Simulation summary

When the neutral point defect v_Cu in TaCu2RbSe4 (Ama2) (Cu-rich) is calculated with r²SCAN, the defect formation energy is 1.14 eV.

When SnIn2CdAs4 (I-42m) (at T = 600 K) is calculated with r2SCAN+rVV10, the lattice thermal conductivity is 5.1 W/(m K), the isotopically pure lattice thermal conductivity is 5.1 W/(m K), the lattice thermal conductivity in 100 nm grains is 2.5 W/(m K), the lattice thermal diffusivity is 3.5 mm²/s, the isochoric heat capacity is 1.46 MJ/(m³ K) and the heat capacity weighted anharmonic linewidth percent of frequency is 2.6.

When the point defect Co_Si in 8H-SiC (P63mc) (2b site (1/3, 2/3, 0.12)) is calculated with r2SCAN with HSE06 band edges, the transition level above valence band (+1/0) is 1.35 eV, the transition level below conduction band (+1/0) is 1.30 eV, the transition level above valence band (0/-1) is 1.79 eV, the transition level below conduction band (0/-1) is 0.87 eV, the transition level above valence band (-1/-2) is 2.27 eV and the transition level below conduction band (-1/-2) is 0.39 eV.

When In2Al2PSb3 (P3m1) is calculated with r²SCAN, the volume is 29.8 Å³ per atom.

We ran r2SCAN with HSE06 band edges on Cu vacancy in KBi2CuS4 (Cmc21) (in the growth that favours it most) (remark: further charges may be stable) and found that its formation energy with Fermi level at valence band top (charge +1) is 1.07 eV, its formation energy with Fermi level at valence band top (charge 0) is 0.92 eV and its formation energy with Fermi level at valence band top (charge -1) is 1.09 eV.

We ran r2SCAN with HSE06 band edges on interstitial H in BaAl2O(BO3)2 (R32) and found that its transition level above valence band (+1/-1) is 3.88 eV and its transition level below conduction band (+1/-1) is 2.51 eV.

We ran r2SCAN+rVV10 on CdAg2Rb3Cl9 (P-3m1) and found that its states at the Fermi level per eV per atom of its element (Ag 4d) is 0.56, its states at the Fermi level per eV per atom of its element (Cd 4d) is 0.023 and its states at the Fermi level per eV per atom of its element (Cl 3p) is 0.22.

When AgZnGaSe3 (Cm) is calculated with HSE, the volume is 24.5 Å³ per atom.

We ran r2SCAN+U+rVV10 on CrMgPbCl6 (Cc) and found that its magnetisation is 0.21 T.

When TmNa3I6 (C2) is calculated with HSE (remark: 4f levels left out), the theoretical least direct gap is 4.50 eV, the theoretical band gap with spin-orbit coupling is 4.09 eV and the theoretical least direct gap with spin-orbit coupling is 4.32 eV.

We ran DD-RSH-CAM on the point defect v_O in double perovskite ScSr2SbO6 (P21/c) (at (0.31, 0.23, 0.03) on a 4e lattice site) (remark: further charges may be stable) and found that its transition level above valence band (+2/+1) is 3.71 eV, its transition level below conduction band (+2/+1) is 3.62 eV, its transition level above valence band (+1/0) is 3.78 eV and its transition level below conduction band (+1/0) is 3.55 eV.

We ran HSE on AgHg2GaTe4 (I-42m) and found that its theoretical band gap is 0.61 eV.